First-principles data

[r2SCAN+rVV10] Rh (111) in contact with Pt₂Si (101) (ThH2 type): interface spacing = 2.13 Å
[r2SCAN+U] Ba2 Np1 O6 Ru1 (Fm3̄m, cubic): electric field gradient Vzz at Ba = 0.00 ×10²¹ V/m², electric field gradient Vzz at Np = 0.00 ×10²¹ V/m², electric field gradient Vzz at Ru = 0.00 ×10²¹ V/m², electric field gradient Vzz at O = 4.68 ×10²¹ V/m², EFG asymmetry parameter η at the O site = 0.00, magnitude of the O quadrupole coupling constant = 2.89 MHz
[r2SCAN meta-GGA] Pt alloyed with Al (T = 550 K): grain boundary segregation free energy = -0.030 eV, GB segregation energy at the energetically preferred site = -0.358 eV, misfit volume ΔV = -2.00 Å^3
[r2SCAN meta-GGA] GaAl2N3 (Cm), self-trapped electron (remark: no self-trapped carrier was found): E_trap = 0.00 eV
[r2SCAN meta-GGA] Ag4 Ca1 In2 (R3̄m, rhombohedral): Ca 3d partial density of states at the Fermi level per eV per Ca atom = 0.40, Ag 4d partial density of states at the Fermi level per eV per Ag atom = 0.049, In 5s partial density of states at the Fermi level per eV per In atom = 0.052, In 5p partial density of states at the Fermi level per eV per In atom = 0.66
[r2SCAN+rVV10] Cu6 Ge6 Lu1 Y5 (P3m1, trigonal), no spin: theoretical density = 7.13 g/cm^3, E_coh per atom = 4.96 eV/atom, electronic DOS g(EF) = 0.208 per eV per atom
[r2SCAN+D3] rocksalt europium selenide: isotropic shear modulus = 35.6 GPa, aggregate Young's modulus = 86.0 GPa, ν (polycrystalline) = 0.207, stiffness matrix element C11 = 131 GPa, stiffness matrix element C12 = 8.0 GPa, stiffness matrix element C13 = 8.0 GPa [measured: C11 116 GPa (cubic, 77 K), C12 12 GPa (cubic, 77 K)]
[PET-OMat-S (machine-learned potential)] Cr6 Fe1 Pd5 (Immm, orthorhombic): E_f = 0.16 eV/atom
[r2SCAN meta-GGA] Co2 Ga1 Ge1 Mn2 (Pmc2₁, orthorhombic): theoretical density = 8.07 g/cm^3, energy relative to the most stable decomposition products = 72 meV/atom, E_coh per atom = 3.96 eV/atom, electronic DOS g(EF) = 0.46 per eV per atom
[r2SCAN shifted to the HSE06 gap] Ba1 Gd2 O5 Zn1 (Pnma, orthorhombic): refractive index along the a axis at 589 nm = 2.08, index of refraction along b at a wavelength of 589 nm = 2.06, RI at 589 nm (along c) = 2.06
[r2SCAN+U] Cl6 Mg1 Np1 Tl1 (P3̄1c, trigonal): electric field gradient Vzz at Tl = -2.07 ×10²¹ V/m², EFG asymmetry parameter η at the Tl site = 0.00, electric field gradient Vzz at Mg = -0.041 ×10²¹ V/m², EFG asymmetry parameter η at the Mg site = 0.00, magnitude of the Mg quadrupole coupling constant = 0.199 MHz, highest pure quadrupole resonance frequency of magnesium = 0.060 MHz
[r2SCAN meta-GGA] Ca1 Cs2 F12 Zn3 (R3̄m, rhombohedral): magnetization M = 0.11 μB per atom
[r2SCAN meta-GGA] Mn7 Zr6 (203̄) (C2/m, monoclinic): surface energy = 1.88 J m-2
[SCAN] Mo1 O4 Sn1 (I4₁md, tetragonal) (remark: not the ground state): D(E) averaged from about 0.4 eV below to about 0.4 eV above EF = 0.153 states/eV per atom, degree of spin polarisation around EF = 99.55 %, maximum atom-resolved spin moment = 1.812 Bohr magnetons
[r2SCAN+rVV10] Au5 Bi6 (C2/m, monoclinic): occupation n_5d per Au atom = 9.6, occupied Au 5d band center relative to the Fermi level = -4.70 eV, occupation n_6s per Bi atom = 1.9, occupied Bi 6s band center relative to the Fermi level = -11.00 eV, occupation n_6p per Bi atom = 3.2, occupied Bi 6p band center relative to the Fermi level = -3.25 eV
[r2SCAN + spin-orbit coupling] NH₄VO₂(SO₄)·3H₂O (P2₁, monoclinic): valence-band spin splitting Δv = 2 meV, conduction-band spin splitting = 0.00 meV
[r2SCAN meta-GGA] Cu2 Pd9 Rh1 (P4/mmm, tetragonal): d ln M/d ln V = 3.03, inverse volume compressibility = 181 GPa
[r2SCAN+rVV10] Ta2Te3S (P-1): single-crystal elastic constant C45 = -0.3 GPa, single-crystal elastic constant C46 = 2.2 GPa, single-crystal elastic constant C56 = -5.5 GPa
[PBEsol+DMFT at 600 K with a fixed double counting, paramagnetic] V2PdAu2 (C2/m), double counting: fixed, bands: pbesol, kelvin: 600: paramagnetic DMFT band gap = 0.0 eV, m*/m_band (DMFT) = 3.47, DMFT Sommerfeld coefficient Cel/T per formula unit = 79.4 mJ/(mol K²), largest long-lived local moment along one axis in paramagnetic DMFT = 1.97 Bohr magnetons, maximum DMFT instantaneous local moment √⟨m_z²⟩ = 2.65 Bohr magnetons
[r2SCAN + spin-orbit coupling] Ge3 S2 Se1 (P2₁/m, monoclinic): valence-band spin splitting Δv = 0.00 meV, linear-in-k valence-band spin-splitting parameter = 0.00 eV Å, conduction-band spin splitting = 0.00 meV, spin-splitting parameter α of the conduction band = 0.00 eV Å
[r2SCAN meta-GGA] B2 Rh3 Tm1 (P6/mmm, hexagonal): single-crystal elastic constant C11 = 407 GPa, single-crystal elastic constant C12 = 121 GPa, single-crystal elastic constant C13 = 173 GPa, single-crystal elastic constant C33 = 331 GPa, single-crystal elastic constant C44 = 110 GPa
[r2SCAN meta-GGA] B2 Ba2 Ca1 O6 (C2/m, monoclinic), at 600 K: median mean free path (MFP) of heat-conducting phonons = 5.8 nm, median group velocity of heat-carrying phonons = 2.5 km s⁻¹, median relaxation time τ of the heat carriers = 2.1 ps
[HSE06 + spin-orbit coupling] Ga1 Nb1 O6 Sr2 (I4/m, tetragonal), CB electrons: 300 K Seebeck coefficient when doped to 1e+18 carriers per cubic centimeter = -673 μV/K, 300 K Seebeck coefficient when doped to 1e+19 carriers per cubic centimeter = -475 μV/K, 300 K Seebeck coefficient when doped to 1e+20 carriers per cubic centimeter = -286 μV/K, 300 K Seebeck coefficient when doped to 1e+21 carriers per cubic centimeter = -131 μV/K
[r2SCAN meta-GGA] BiMnSnO6 (P42nm), (210) surface, ending in O over O, O (out of BiMnSnO2) and BiMnSn, from the bulk band edges: CBM depth below vacuum = 6.14 eV